DFT results

B2 Co1 Fe1 (space group Imm2, orthorhombic) was studied in HSE06 (remark: doubtful: a missing or small moment may come from starting with too little spin, or none), where its V/N equals 8.1 Å³/atom.

Within r²SCAN + spin-orbit coupling, Cr1 Mo1 (space group Pm-3m, cubic) is found to have an orbital moment of Mo for a-axis magnetisation of -0.007 μB.

Within r²SCAN+U, Gd1 O4 Pu1 (space group I4$_1$/amd, tetragonal) is found to have an E_above_hull of 5 meV atom⁻¹ and a crystallographic density D$_x$ of 10.05 g/cm^3.

The point defect N$_{\mathrm{O}}$ in Al4 Au1 Cu5 Ga2 O12 (space group P2/m, monoclinic) was studied in the study of a defect in HSE06 (with r²SCAN's lattice and size correction), where its defect acceptor charge transition level (CTL) relative to E$_V$ from the HSE06 hybrid functional equals 0.38 eV and its HSE06-calculated depth ΔE of the deepest defect level from the closer of E$_c$ and E$_v$ equals 0.38 eV.